First-principles data

formula, space group, functional, cell volume V [Å³], number of formula units Z
Ga₄AlSb₅, Cm, DFT-PBE, 603.0, 2